Crystal & Symmetry & Theory & Formation energy relative to the convex hull [meV atom⁻¹] & Cohesive energy [eV per atom] & DOS(E_F) [per eV per atom] & Bare linear specific-heat coefficient γ_b [mJ/(mol K²)] & Volumetric mass density [g/cm3] \\
\hline
hexagonal Nb4AlC2S & P-6m2, No. 187 & r2SCAN meta-GGA & 30 & 6.69 & 0.29 & 5.44 & 6.65 \\
triclinic Zn4Al3 & P-1, No. 2 & r2SCAN meta-GGA & 42 & 2.34 & 0.28 & 4.62 & 5.34 \\